Calculated properties

When SmAg2In (space group Fm-3m) is calculated with r²SCAN, the Sm-5d N(EF) per eV per Sm atom is 0.69, the Ag-4d N(EF) per eV per Ag atom is 0.043, the In-5s N(EF) per eV per In atom is 0.016 and the In-5p N(EF) per eV per In atom is 0.35.
We ran r²SCAN on HfZrNiP (space group P2₁/m) and found that its Hf-5d N(EF) per eV per Hf atom is 0.71, its Zr-4d N(EF) per eV per Zr atom is 0.96, its Ni-3d N(EF) per eV per Ni atom is 0.52 and its P-3p N(EF) per eV per P atom is 0.086.